* orthorhombic CCo2ScSi (#63): DFT-r2SCAN modulus of rigidity (G) 92.7 GPa, tensile modulus 240 GPa, Poisson's ratio 0.30, theoretical density 5.68 g/cm3, bulk modulus −V(∂P/∂V) 196 GPa, universal anisotropy factor AU 0.42
* trigonal MgSSeZn (#156): strained cells' stresses (r2SCAN+rVV10) P-wave modulus (AMSET input) 94 GPa
* tetragonal Al2MgRu (#123): DFT-r2SCAN volume per atom 15.3 Å³/atom
* monoclinic Ag5AsSe6 (#12): DFT-r2SCAN imaginary part of the dielectric constant due to interband transitions at 3 eV 11, imaginary part of the dielectric constant due to interband transitions at 5 eV 6.1